Computed values

* zinc telluride [P-43n]: DFT (PBE) magnetic moment 0.00 μB/formula unit
* Ta11W3Pt2S2 [P4mm]: r2SCAN+rVV10 magnetic moment per formula unit 0.00 μB
* Mn6InGaN2 [P4/mmm]: DFT (PBEsol) (remark: another spin order may be lower) total spin moment 7.04 μB per formula unit
* MnFe3Pt [Fmm2]: MVS (remark: doubtful: the cells may differ in a second way, such as a distortion that only some of them made, so their differences needn't come from the stated change; another spin order may be lower) total magnetic moment per formula unit 12.44 μB
* LiBeH2(BH4) [C2]: DFT (r2SCAN) total spin moment per formula unit 0.00 μB
* VPd3 [Pm-3m]: DFT (PBEsol) (remark: other calculations of this phase find no net moment) total spin moment 1.24 μB per formula unit
* LaPtSi2 [Cmcm]: DFT (r2SCAN) total magnetic moment 0.00 μB per formula unit
* Ti2NbSi [Cmcm]: DFT (r2SCAN) net magnetisation 0.00 μB per formula unit
* Y6Ga2Al [Immm]: DFT (r2SCAN) magnetic moment 0.00 μB per formula unit
* TlSrMnBr6 [P-3]: r2SCAN+U+rVV10 total magnetic moment 0.00 μB/formula unit
* cubic Laves phase cerium dialuminide: DFT (r2SCAN) net moment per formula unit 1.16 μB
* AgNbSiS4 [P21/c]: r2SCAN+rVV10 total spin moment per formula unit 0.00 μB